DFT results

We ran r2SCAN on intermetallic ScTi$_2$In$_4$ (I4/mmm, tetragonal) and found that its formation enthalpy is -0.3 eV per atom.

When ordered Mg$_{0.5}$Cd$_{0.5}$O (R-3m, rhombohedral) is calculated with r2SCAN, the formation enthalpy is -2.1 eV per atom.

When barium palladium phosphide (BaPdP) (P-6m2, hexagonal) is calculated with HSE06, the formation enthalpy is -1.1 eV per atom.

We ran LAK on AlN (F-43m) and found that its formation enthalpy is -1.5 eV per atom. Experimentally, AlN (P63mc) has a formation enthalpy of -76.5 kcal/mol (298 K).

When intermetallic Dy$_6$Co$_2$Ga (Immm, orthorhombic) is calculated with r2SCAN, the formation enthalpy is -0.3 eV per atom.

When strontium gold oxide (Sr$_4$Au$_2$O) (I4/mmm, tetragonal) is calculated with r2SCAN, the formation enthalpy is -1.3 eV per atom.

We ran PBEsol on lithium indium germanide (Li$_2$In$_3$Ge$_3$) (Imm2, orthorhombic) and found that its formation enthalpy is -0.1 eV per atom.

When intermetallic Mg$_2$Cu (Fddd, orthorhombic) is calculated with rev-vdW-DF2, the formation enthalpy is -0.1 eV per atom. When it is measured, the formation enthalpy is -6.95 kcal/mol (298 K).